Compound & Space group & Functional & Remark & Result \\
\hline
ScLuO3 & P3m1, #156 & DFT-PBE & - & volume of the conventional unit cell 59.30 Å³; number of formula units Z 1 \\
TaNi4Al3 & P4/mmm, #123 & DFT-r2SCAN & - & conventional cell volume 98.36 Å³; number of atoms in the cell 8 \\
B2 RuTa & Pm-3m, #221 & DFT-PBE & - & unit cell volume 31.92 Å³; number of formula units Z 1 \\
AgZr2 & Cmmm, #65 & DFT-PBE & - & volume of the conventional unit cell 251.9 Å³; number of formula units Z 4 \\
Be2ZnCdSe4 & Pm & DFT-r2SCAN & - & unit cell volume 168.4 Å³; number of formula units Z 1 \\
Zn3CdC4N8 & R-3m, #166 & DFT-PBEsol & - & unit cell volume (hexagonal axes) 534.4 Å³; number of atoms in the cell 48 \\
In8Ga3 & C2/m, #12 & PET-OMAD-S (machine-learned potential) & doubtful: it relaxed to a cell whose proportions differ from the given one's by over 8% & unit cell volume (Z = 2) 518.9 Å³ \\
Sn2GeTeSe3 & Cm, #8 & PET-OMAD-S (machine-learned potential) & - & unit-cell volume 365.0 Å³; number of formula units Z 2 \\
Ta (tantalum) & Cmmm, #65 & DFT-r2SCAN & - & cell volume 554.4 Å³; number of atoms in the cell 30 \\
inverse perovskite Ti3InN & - & MACE-MPA-0 (machine-learned potential) & - & conventional cell volume (Z = 1) 74.65 Å³; volume per atom 14.93 Å³ \\
GaBP2 & Pmc2_1, #26 & PET-OMAD-S (machine-learned potential) & - & unit cell volume 123.0 Å³; number of atoms in the cell 8 \\
LiFe3C & Pm-3m & DFT-PBE & - & volume of the conventional unit cell (5 atoms) 53.60 Å³ \\
Sr4SnSe5 & R-3m & DFT-PBEsol & - & cell volume V (hexagonal axes) 877.2 Å³; number of atoms in the cell 30 \\
stannite BeCu2SnSe4 & I-42m, #121 & DFT-HSE06 & - & cell volume V 346.6 Å³; number of atoms in the cell 16 \\
ZnTe (zinc telluride) & R-3m, #166 & rev-vdW-DF2 & - & cell volume V (hexagonal axes) 337.8 Å³; number of formula units Z 6 \\
Ba2ThMn2As4 & R-3m & DFT-r2SCAN & - & unit cell volume (hexagonal axes, Z = 3) 762.2 Å³ \\
NaLiSe & F-43m, #216 & DFT-PBEsol & - & cell volume (Z = 4) 265.4 Å³; volume per atom 22.12 Å³ \\
hexagonal-diamond germanium & P6_3/mmc, #194 & DFT-PBE & - & conventional cell volume (4 atoms) 95.80 Å³ \\
Hf2S3Te & Pm & r2SCAN+D3(BJ) & - & unit cell volume 150.0 Å³; number of formula units Z 1; volume per atom 25.01 Å³ \\
In2UCl4F2 & C2/m, #12 & r2SCAN+rVV10 & - & volume of the conventional unit cell (18 atoms) 454.1 Å³; volume per atom 25.23 Å³ \\
PbReO4I & P3m1, #156 & r2SCAN+rVV10 & - & volume of the unit cell 343.3 Å³; number of atoms in the cell 14 \\
Ni3CoPt2 & Pm, #6 & EAM (force field) & - & volume of the unit cell (12 atoms) 143.2 Å³ \\
Cu3Au-type TiZn3 & - & DFT-PBEsol & - & unit cell volume 57.35 Å³; number of atoms in the cell 4 \\
Zr6GaSi & Pm-3, #200 & DFT-HSE06 & - & unit-cell volume (Z = 1) 163.4 Å³ \\
Hf5Os2Ir4Sn3 & R3m, #160 & DFT-PBE & - & unit-cell volume (hexagonal axes) 803.9 Å³; number of formula units Z 3 \\
Zr2TeSe & Amm2, #38 & DFT-r2SCAN & - & volume of the unit cell 531.2 Å³; number of formula units Z 6; volume per atom 22.14 Å³ \\
BaCu2Al & C2/m, #12 & DFT-HSE06 & - & unit-cell volume 187.9 Å³; number of atoms in the cell 8 \\
GeBi2SeTe3 & R3m & vdW-DF & - & unit-cell volume (hexagonal axes, 21 atoms) 756.6 Å³ \\
MgCdZnO3 & Cm, #8 & DFT-PBEsol & - & unit cell volume 314.8 Å³; number of formula units Z 4; volume per atom 13.12 Å³ \\
Na2Pb3S4 & C2/c, #15 & r2SCAN+rVV10 & - & unit cell volume 1134 Å³; number of atoms in the cell 36; volume per atom 31.50 Å³ \\
CoNi15 & P4/mmm, #123 & DFT-r2SCAN & - & unit cell volume (16 atoms) 168.8 Å³; volume per atom 10.55 Å³ \\
Ca3ZnO & Pm-3m & HISS & - & volume of the conventional unit cell 113.1 Å³; number of formula units Z 1 \\